First-principles data

HfZrNi₄Ga₂ (P6̄m2); r2SCAN; Zr quadrupolar coupling constant C_Q (absolute value): 23.6 MHz; frequency of the uppermost Zr NQR line: 7.08 MHz; zz component of the Ga electric-field-gradient tensor in its principal axis system: 11.1 ×10²¹ V/m²; EFG asymmetry parameter η at the Ga site: 0.00; Ga quadrupolar coupling constant C_Q (absolute value): 45.8 MHz; frequency of the uppermost Ga NQR line: 22.9 MHz
KBaUCl6 (P-31c); r²SCAN+U; Ba quadrupolar coupling constant C_Q (absolute value): 36.7 MHz; frequency of the uppermost Ba NQR line: 18.4 MHz; zz component of the Cl electric-field-gradient tensor in its principal axis system: -3.04 ×10²¹ V/m²; EFG asymmetry parameter η at the Cl site: 0.76; Cl quadrupolar coupling constant C_Q (absolute value): 6.02 MHz; frequency of the uppermost Cl NQR line: 3.29 MHz